Computed values

[DFT (LDA)] Be5Sc (P6/mmm, No. 191): unit cell volume = 59.54 Å³, number of atoms in the cell = 6
[DFT-r2SCAN] TiN: volume of the unit cell = 75.82 Å³, number of formula units Z = 4, volume per atom = 9.477 Å³
[PET-OMat-S (machine-learned potential)] MoCo (R-3m, No. 166) (remark: not the ground state): cell volume (hexagonal axes) = 79.66 Å³, number of atoms in the cell = 6, volume per atom = 13.28 Å³
[DFT-r2SCAN] NiAl6 (Cmcm, No. 63): volume of the conventional unit cell = 419.7 Å³, number of formula units Z = 4, volume per atom = 14.99 Å³
[DFT-PBEsol] BaTi2Ir2 (I4/mmm, No. 139): cell volume = 204.7 Å³, number of atoms in the cell = 10
[PET-OMat-S (machine-learned potential)] CoPd3 (P63/mmc): volume of the unit cell = 115.4 Å³, number of formula units Z = 2
[DFT-PBEsol] Hg4SSeTe2 (P3m1): volume of the conventional unit cell = 247.0 Å³, number of formula units Z = 1, volume per atom = 30.87 Å³
[DFT-r2SCAN] Sc6InGaAl4N12 (Cm, No. 8): cell volume = 619.6 Å³, number of atoms in the cell = 48